First-principles data

- Ti₆PtSn₂ (P6̄2m): PBEsol+DMFT electronic specific heat coefficient 23.760 mJ/(mol K²)